At the r2SCAN+U level, Fr2RbCoF6 (space group Fm-3m, no. 225) shows a unit cell volume (40 atoms) of 795.2 Å³.
According to r2SCAN meta-GGA, BaCdCu (space group P-6m2) has a unit cell volume (3 atoms) of 88.30 Å³.
At the r2SCAN meta-GGA level, Sr2Ir4CuSb3 (space group P-4m2, no. 115) shows a unit cell volume (10 atoms) of 209.2 Å³ and a volume per atom of 20.92 Å³.
At the r2SCAN meta-GGA level, TaPt2 (space group Immm) shows a conventional cell volume of 94.79 Å³ and a number of formula units Z of 2.
At the r2SCAN meta-GGA level, CoNi3Si8 (space group I4/mmm, no. 139) shows a conventional cell volume (24 atoms) of 305.8 Å³ and a volume per atom of 12.74 Å³.
At the revTPSS level, Ga2PSb (space group P-4m2, no. 115) shows a cell volume of 96.99 Å³, a number of formula units Z of 1 and a volume per atom of 24.25 Å³.
According to revPBE, TiMo (space group Cmmm) has a unit-cell volume (4 atoms) of 65.15 Å³ and a volume per atom of 16.29 Å³.
At the HISS level, AgZn5 (space group P-62m, no. 189) shows a unit cell volume (6 atoms) of 89.71 Å³.
According to PBE+D3(BJ), AuAlOSe (space group R3m) has a cell volume V (hexagonal axes) of 199.7 Å³ and a number of atoms in the cell of 12.
At the PBE+D3(BJ) level, ordered In0.5Ga1.5O3 (space group Cm, no. 8) shows a unit cell volume of 236.3 Å³, a number of atoms in the cell of 20 and a volume per atom of 11.82 Å³.
At the DFT-LDA level, NiAg2Zn5 (space group Amm2) shows a cell volume of 214.2 Å³, a number of atoms in the cell of 16 and a volume per atom of 13.39 Å³.
According to r2SCAN meta-GGA, Ti4Nb2C3As3 (space group C2/c, no. 15) has a unit cell volume (48 atoms) of 653.3 Å³ and a volume per atom of 13.61 Å³.